Calculated properties

formula  space group  case  theory  result
CdSnAs₂ (cadmium tin diarsenide)  R3̄m, No. 166  (112̄0)-oriented surface, 6.0 Å thick film  optB88-vdW  density of states within about 0.2 eV of the Fermi level 0.837 states/eV per atom
YRu₂Ge₂  I4/mmm, No. 139  (001)-oriented surface  DFT-r2SCAN  surface energy 1.28 J/m²
ScMg₂CSb  P4/mmm, No. 123  -  LAK  net moment 0.00 μB per atom
KBiO₂  C2/c, No. 15  -  DD-r2SCANH with spin-orbit coupling  calculated band gap 3.61 eV
IrRhAl2  P3m1  -  PET-OMat-S (machine-learned potential)  shear modulus (Hill average) 52.73 GPa; Young's modulus (Hill average) 142.3 GPa; elastic constant C11 266.1 GPa; elastic constant C12 90.40 GPa; elastic constant C13 90.74 GPa; elastic constant C33 352.1 GPa
Pr₂CoAlO₆  R3̄, No. 148  -  r2SCAN, at 300 K with vibrations  volume at 300 K with vibrations by r2SCAN 10.88 Å³ per atom
SnP₃ (tin triphosphide)  R3̄m, No. 166  -  DFT-r2SCAN  logarithmic mean energy of the phonons that couple in r2SCAN 18.0 meV; London penetration depth without defects in r2SCAN 62 nm; coherence length without defects in r2SCAN 7175 nm; product of λ and the phonons' mean square energy in r2SCAN 224 meV²
ZrOS (zirconium oxide sulfide)  Pnma, No. 62  -  r2SCAN+rVV10  calculated band gap 2.40 eV